r2SCAN meta-GGA predicts that BaPuO3 (Pnma) has a density of 8.47 g/cm³ and a cohesive energy of 6.10 eV/atom. Experiment gives BaPuO3 (cubic, Pm-3m) a density of 8.52 g/cm³.